Mo$_{3}$Se$_{4}$S$_{2}$ (0001) in P3m1, terminated by S over Mo, S and Se, from the bulk band edges by r²SCAN+rVV10 -> VBM depth below vacuum 5.4 eV
hexagonal TbH3O3 in P63/m, (0001) surface, 7.0 Å film by r2SCAN meta-GGA -> VBM depth below vacuum 2.9 eV
BaSrHf2O6 in I-42m, (101) surface, ending in half a plane of BaO over O, from the bulk band edges by r2SCAN meta-GGA -> VBM depth below vacuum 6.2 eV
MnOF2 in P21/c, (100) surface, ending in F over Mn, from the bulk band edges by r2SCAN meta-GGA -> VBM depth below vacuum 5.8 eV